First-principles data

With PBEsol+DMFT, we obtain for CoZn$_3$ (I4/mmm, No. 139) (in the CoPt$_3$ lattice) a largest lasting moment of a d shell in the paramagnet of 0.585 μB, a largest instantaneous moment of a d shell of 1.413 μB and a mass enhancement of the quasiparticles of 1.797. With PBEsol+DMFT, we obtain for RuPtO$_4$ (Cmmm, No. 65) a largest lasting moment of a d shell in the paramagnet of 1.295 μB and a largest instantaneous moment of a d shell of 1.862 μB. Calculations on MnVSe4 (P2/m) with PBEsol+DMFT yield a largest lasting moment of a d shell in the paramagnet of 3.109 μB and a largest instantaneous moment of a d shell of 3.352 μB. Calculations on Fe$_3$Pt$_2$Ni$_5$ (P2/m, No. 10) with PBEsol+DMFT yield a largest lasting moment of a d shell in the paramagnet of 2.446 μB and a largest instantaneous moment of a d shell of 2.708 μB. With PBEsol+DMFT, we obtain for Ti$_2$Ir$_2$Sn (P4/mbm, No. 127) a largest lasting moment of a d shell in the paramagnet of 0.104 μB and a largest instantaneous moment of a d shell of 1.568 μB. With PBEsol+DMFT, we obtain for a Ge atom occupying an In lattice site ($\mathrm{Ge_{In}}$) (next to 3 Cu, 6 In and 2 Ni) in NiCuIn$_3$ (P3m1, No. 156) (1 of 18 replaced) a largest lasting moment of a d shell in the paramagnet of 0.048 μB and a largest instantaneous moment of a d shell of 0.946 μB. With PBEsol+DMFT, we obtain for Pd$_2$AgSn (P4/mmm, No. 123) a largest lasting moment of a d shell in the paramagnet of 0.000 μB, a largest instantaneous moment of a d shell of 0.644 μB and a mass enhancement of the quasiparticles of 1.015. Calculations on MnFe (P-3m1) with PBEsol+DMFT yield a largest lasting moment of a d shell in the paramagnet of 0.425 μB, a largest instantaneous moment of a d shell of 2.107 μB and a mass enhancement of the quasiparticles of 1.537. Calculations on a (110)-cut slab of HfTi$_2$Se (slab thickness of about 10 Å, indexed in the ordered cell, Ti atoms nearest the surface replaced with Mn) with PBEsol+DMFT yield a largest lasting moment of a d shell in the paramagnet of 3.304 μB and a largest instantaneous moment of a d shell of 3.487 μB. With PBEsol+DMFT, we obtain for V$_2$FeCo$_3$ (C2, No. 5) ((001) in-plane biaxial strain of +1.5%) a largest lasting moment of a d shell in the paramagnet of 1.211 μB, a largest instantaneous moment of a d shell of 2.083 μB and a mass enhancement of the quasiparticles of 1.928. With PBEsol+DMFT, we obtain for a (0001) slab of cobalt (Co) (P6/mmm, No. 191) (d$_{slab}$ = 6.4 Å) a largest lasting moment of a d shell in the paramagnet of 1.103 μB, a largest instantaneous moment of a d shell of 1.690 μB and a mass enhancement of the quasiparticles of 2.743. Calculations on Ag$_2$MnPbTe$_4$ (I$\bar{4}$2m, No. 121) with PBEsol+DMFT yield a largest lasting moment of a d shell in the paramagnet of 4.209 μB and a largest instantaneous moment of a d shell of 4.277 μB. Calculations on a neutral missing Ge atom ($\mathrm{v_{Ge}}$) (site 3 of 3) in Mo$_2$Ge$_3$ (C2/m, No. 12) (supercell size: 30 atoms) with PBEsol+DMFT yield a largest lasting moment of a d shell in the paramagnet of 0.148 μB and a largest instantaneous moment of a d shell of 1.773 μB. With PBEsol+DMFT, we obtain for MnN$_2$O$_2$ (P$\bar{3}$m1, No. 164) a largest lasting moment of a d shell in the paramagnet of 2.977 μB and a largest instantaneous moment of a d shell of 3.176 μB. Calculations on Ta$_3$NbW$_2$C$_3$ (P3m1, No. 156) with PBEsol+DMFT yield a largest lasting moment of a d shell in the paramagnet of 0.000 μB, a largest instantaneous moment of a d shell of 1.680 μB and a mass enhancement of the quasiparticles of 1.014. With PBEsol+DMFT, we obtain for Ni$_2$Se$_3$ (R$\bar{3}$m, No. 166) a largest lasting moment of a d shell in the paramagnet of 0.072 μB, a largest instantaneous moment of a d shell of 1.087 μB and a mass enhancement of the quasiparticles of 1.204. With PBEsol+DMFT, we obtain for FeCo$_3$Ge (Cmcm, No. 63) (P = 2 GPa) a largest lasting moment of a d shell in the paramagnet of 2.507 μB and a largest instantaneous moment of a d shell of 2.723 μB. With PBEsol+DMFT, we obtain for SrTiPt$_2$Al (I$\bar{4}$m2, No. 119) a largest lasting moment of a d shell in the paramagnet of 0.306 μB, a largest instantaneous moment of a d shell of 1.625 μB and a mass enhancement of the quasiparticles of 1.137. Calculations on Fe$_7$Ni (Pmmm, No. 47) with PBEsol+DMFT yield a largest lasting moment of a d shell in the paramagnet of 2.191 μB and a largest instantaneous moment of a d shell of 2.556 μB. Calculations on Ti$_3$InN (Pm$\bar{3}$m, No. 221) with PBEsol+DMFT yield a largest lasting moment of a d shell in the paramagnet of 0.267 μB, a largest instantaneous moment of a d shell of 1.623 μB and a mass enhancement of the quasiparticles of 1.339. With PBEsol+DMFT, we obtain for ordered Ti$_{0.5}$Hf$_{0.5}$Ir (P4/mmm, No. 123) (in the ScHfIr$_2$ lattice) a largest lasting moment of a d shell in the paramagnet of 0.134 μB, a largest instantaneous moment of a d shell of 1.550 μB and a mass enhancement of the quasiparticles of 1.063. With PBEsol+DMFT, we obtain for CaCoMnGe$_2$ (I$\bar{4}$m2, No. 119) ((001) in-plane biaxial strain of +1.5%, no out-of-plane cell relaxation) a largest lasting moment of a d shell in the paramagnet of 2.336 μB and a largest instantaneous moment of a d shell of 2.845 μB. With PBEsol+DMFT, we obtain for Ta$_2$RuPt (Cmmm, No. 65) (uniaxial [001] strain of -1.6%) a largest lasting moment of a d shell in the paramagnet of 0.035 μB, a largest instantaneous moment of a d shell of 1.486 μB and a mass enhancement of the quasiparticles of 1.027. With PBEsol+DMFT, we obtain for titanium diselenide (TiSe$_2$) (Fd$\bar{3}$m, No. 227) a largest lasting moment of a d shell in the paramagnet of 0.062 μB and a largest instantaneous moment of a d shell of 1.456 μB.